{"formula": "As2Te5", "sg": "Fdd2, No. 43", "xc": "PET-OMat-S (machine-learned potential)", "volume of the unit cell [Å³]": 2574, "number of formula units Z": 8}